DFT results

Within MACE-MPA-0 (machine-learned potential), rhombohedral Bi2Au3KRb2 in R-3m, rhombohedral is found to have a unit cell volume (hexagonal axes, 24 atoms) of 838.1 Å³.